DFT results

With r²SCAN, we obtain for Na3Li2IO6 (C2/m) a distance to the convex hull of 13 meV per atom, a crystal binding energy relative to isolated atoms of 3.59 eV/atom, a mass per unit volume of 3.64 g/cc and a heat of formation with spin-orbit effects included of -1.530 eV/atom.
Calculations on monoclinic Zr$_3$Pt$_2$Ga$_4$ (C2/m) with r²SCAN yield a CIELAB lightness L* of 77, a colour parameter a* of 1, a CIE 1976 b* coordinate of 0.00 and a C* of 1.
With r2SCAN+U, we obtain for rhombohedral AlCrO$_3$ (R-3) an electric field gradient V$_{zz}$ at Cr of -0.45 ×10²¹ V/m², a Cr-site field-gradient asymmetry parameter of 0.00, a magnitude of the Cr quadrupole coupling constant of 1.62 MHz, a highest NQR transition frequency for Cr of 0.811 MHz, an electric field gradient V$_{zz}$ at Al of 0.63 ×10²¹ V/m² and an Al-site field-gradient asymmetry parameter of 0.00.
With r²SCAN, we obtain for rhombohedral Ra$_2$EuBiO$_6$ (R-3) a maximum sphere-projected spin moment of 5.91 μB.